We ran BLYP on LuPt$_{2}$Si$_{2}$ (I4/mmm) (remark: doubtful: it includes the strain energy of another functional's geometry) and found that its ΔE$_{f}$ is -0.75 eV/atom. We ran r2SCAN+SOC on holes in Hf2TiNi2Pd2As4 (Pm) (remark: The undoped crystal's own electrons and holes change the coefficient by 10 μV/K or more up to 10²⁰ per cm³ at 300 K, up to 10²¹ at 600 K and up to 10²¹ at 900 K, and the second set's often at heavier doping and lower temperature too. Those values, of which some even have their sign reversed, hang on the overlap, and on giving electrons and holes the same relaxation time. r2SCAN can close a real gap. HSE06 gives these bands no gap) and found that its largest ratio of power factor to scattering time at room temperature is 5.4 ×10¹⁰ W/(m K² s), its largest ratio of power factor to scattering time at 600 K is 5.5 ×10¹⁰ W/(m K² s) and its largest ratio of power factor to scattering time at 900 K is 3.1 ×10¹⁰ W/(m K² s). When Rb$_{2}$SiH$_{6}$ (Fm-3m) is calculated with r²SCAN, the V/N is 14.8 Å^3/atom. When 2H-NbS$_{2}$ (P6$_{3}$/mmc) (+1% uniaxial strain along [11-20]) is calculated with LDA, the mean density of states in a window of roughly ±0.2 eV centred on E$_{F}$ is 0.924 states/eV per atom, the strain energy E$_{s}$ is 1.004 meV atom⁻¹ and the uniaxial stress (tension positive) is 1.739 GPa. We ran HSE06 on LiCN (Pnma) (+3.6% shear strain between [001] and [010]) and found that its computed band gap is 7.40 eV. We ran r²SCAN on CuSn$_{2}$S$_{4}$ (Fd-3m) and found that its shear modulus of elasticity is 23.6 GPa, its elastic modulus is 64.0 GPa, its Poisson's ratio is 0.36, its ρ$_{calc}$ is 4.80 g/cc, its B is 74.4 GPa and its universal elastic anisotropy index is 0.67. When LiInSe$_{2}$ (R-3m) is calculated with r²SCAN, the m$_{e}$* is 0.39 m₀. When Sc6Ir7Al16 (Fm-3m) is calculated with r²SCAN, the total spin moment M$_{spin}$ with spin–orbit coupling (SOC) is 0.77 μB per formula unit. We ran r2SCAN+rVV10 with HSE06 band edges on Na$_{2}$HgO$_{2}$(110) on Rb$_{2}$ZnCl$_{4}$(001) and found that its ΔE$_{v}$ (Na$_{2}$HgO$_{2}$ relative to Rb$_{2}$ZnCl$_{4}$) is 2.02 eV and its ΔE$_{c}$ (Na$_{2}$HgO$_{2}$ relative to Rb$_{2}$ZnCl$_{4}$) is -1.15 eV. We ran r²SCAN on 14H-SiC and found that its density of states effective mass for electrons is 1.2 m₀, its N$_{C}$ (300 K) is 3.1e+19 per cm³, its CB1–CB2 separation is 0.09 eV, its m$_{h}$* is 1.5 m₀, its hole DOS mass m$_{dh}$ is 2.3 m₀ and its effective density of states in the valence band at room temperature is 9e+19 per cm³. Experiment gives SiC (phase not stated) a hole mass of 1 m_e (mean value). We ran r²SCAN on MnOsAl (P4/nmm) (+2% uniaxial strain along [100]) (remark: without LO-TO splitting) and found that its highest optical phonon frequency at Γ is 391 cm^-1. We ran r2SCAN with HSE06 band edges on the point defect Hf$_\text{i}$ in Hf$_{2}$N$_{2}$Se (P6$_{3}$/mmc) (remark: further charges may be stable) and found that its (+3/+4) level relative to the valence band maximum is 0.57 eV, its (+3/+4) level's depth below the conduction band minimum is 0.90 eV, its (+2/+3) level relative to the valence band maximum is 0.91 eV and its (+2/+3) level's depth below the conduction band minimum is 0.56 eV. We ran r²SCAN on InAu$_{2}$ZnGa (P3m1) and found that its V/N is 20.1 Å^3/atom. When V13Mn3 (Amm2) is calculated with r²SCAN, the V/N is 12.9 Å^3/atom. We ran PBEsol on the MnFe$_{2}$Ni$_{3}$ (1 1 0) surface (Amm2) (4.9 Å film) and found that its work function Φ is 4.38 eV. When AgBi$_{2}$RhO$_{6}$ (R3) is calculated with r2SCAN+SOC (remark: The undoped crystal's own electrons and holes change the coefficient by 10 μV/K or more up to 10¹⁹ per cm³ at 300 K, up to 10²⁰ at 600 K and up to 10²¹ at 900 K, and the second set's often at heavier doping and lower temperature too. Those values, of which some even have their sign reversed, hang on the gap, and on giving electrons and holes the same relaxation time. r2SCAN usually makes a gap too narrow. HSE06 gives these bands a gap of 0.86 eV), the undoped Seebeck coefficient α at room temperature (scattering rate ∝ DOS) is -328 uV/K, the undoped Seebeck coefficient α at 600 K (scattering rate ∝ DOS) is -204 uV/K and the undoped Seebeck coefficient α at 900 K (scattering rate ∝ DOS) is -156 uV/K.